## V2CoPd9 [P4/mmm, tetragonal]
DFT-r2SCAN results
NN V–Pd separation: 2.68 Å
NN Co–Pd separation: 2.73 Å
Pd–Pd nearest-neighbor distance: 2.73 Å